First-principles data

According to DFT (r2SCAN), TaVO4 [I41md, No. 109] has a unit cell volume (24 atoms) of 265.0 Å³.